First-principles data

r2SCAN+rVV10 shifted to the HSE06 gap predicts that monoclinic UTl2O2S2 (space group C2/m, No. 12) has a calculated onset above band gap of 0.34 eV, an onset of direct absorption at 10 per μm of 2.73 eV, a direct absorption at 589 nm of 0.00 per μm and an efficiency of an ideal solar cell 0.5 μm thick by direct absorption of 15.0 %. r2SCAN+rVV10 shifted to the HSE06 gap predicts that Tl2SeS2 (space group Cmc21) has a refractive index at 589 nm (along a) of 3.80, a refractive index at 589 nm (along b) of 3.25 and a refractive index at 589 nm (along c) of 3.41. r²SCAN predicts that orthorhombic Ru3V2Nb (space group Pmma, No. 51) has a quadrupole coupling size (V) of 1.25 MHz and a highest NQR line (V) of 0.250 MHz. r²SCAN predicts that MgV2O6 (space group C2/c) (at 300 K) has a median free path (heat carriers) of 6.7 nm, a median speed (heat carriers) of 2.9 km/s and a median lifetime (heat carriers) of 2.7 ps. r²SCAN gives orthorhombic InAgY3 (space group Cmcm, No. 63) an electrons outside the atoms per formula unit of 0.25. r2SCAN+U shifted to the HSE06 gap gives triclinic Fe2MgBa2B2P4O18 (space group P1, No. 1) a refractive index at long wavelengths of 1.65, an electronic permittivity of 2.72, a refractive index at 589 nm of 1.66, a birefringence at long wavelengths of 0.037, a birefringence at 589 nm of 0.039 and a Abbe number of 60. r²SCAN predicts that amorphous SiO2/largely crystalline HfO2 with an oxide layer of 50% Pa and 50% Ta, at 3.6×10¹⁴ cations/cm² (remark: a learned potential made the glass; this method failed its lab check) has a threshold shift of -0.216 V, an added thickness of 1.672 Å and an energy per cation from its crystalline oxide of 0.314 eV. r2SCAN+U predicts that tetragonal MnGeO4 (space group I4_1md, No. 109) has an electrons per atom (filled shells, O 2p) of 5.0 and a band centre from the valence band top (filled shells, O 2p) of -3.39 eV. r2SCAN+rVV10 gives hexagonal RhY6Te2 (space group P-62m, No. 189) a net moment of 0.10 μB/atom. r²SCAN gives orthorhombic ZnHgCd2Te2SeS (space group Pmm2, No. 25) a mean electron mass of 0.07 m_e. r²SCAN gives monoclinic V2BiNa3O8 (space group P2_1/c, No. 14) an energy above hull of 0.0 meV/atom, a cohesive energy of 4.96 eV/atom, a density of 4.30 g/cm³ and a formation energy with spin-orbit coupling of -2.233 eV/atom. r²SCAN gives P on Si's site next to a vacancy of Si in HfSiO4 (space group I41/amd) (remark: P_Si–v_Si can rearrange into a lower defect) a metastable transition level above valence band (0/-1) of 2.16 eV and a metastable transition level above valence band (-1/-2) of 1.68 eV. r2SCAN+U gives triclinic Mo2ZnO4 (space group P1, No. 1) an electron mass (at 14° from [1−10]) of 0.48 m_e, an electron mass (at 23° from [11−1]) of 0.49 m_e and an electron mass (at 6° from [111]) of 0.52 m_e. r²SCAN gives a (10-10)-oriented surface of hexagonal InRhY (space group P-62m, No. 189) (Y-terminated, with Rh beneath) an outer atoms move out from slab middle (Y) of -0.24 Å. r2SCAN + spin-orbit coupling predicts that positive charge carriers (holes) in orthorhombic Nb2SrO4 (space group Pbcm, No. 57) has a Seebeck coefficient at 600 K (doping 1e+18 per cm³) of 534 μV/K, a Seebeck coefficient at 600 K (doping 1e+19 per cm³) of 338 μV/K, a Seebeck coefficient at 600 K (doping 1e+20 per cm³) of 157 μV/K and a Seebeck coefficient at 600 K (doping 1e+21 per cm³) of 51 μV/K. the study of doping limits (r2SCAN+rVV10, against HSE06's band edges) gives orthorhombic W2SeS3 (space group Cmce, No. 64) a n-type doping limit below the conduction-band bottom of -1.00 eV.